First-principles data

Zr₅Ge₃N (space group P6₃/mcm); r2SCAN; states at the Fermi level per eV per atom of its element (Zr 4d): 0.59; states at the Fermi level per eV per atom of its element (Ge 4s): 0.004; states at the Fermi level per eV per atom of its element (Ge 4p): 0.090; states at the Fermi level per eV per atom of its element (N 2p): 0.066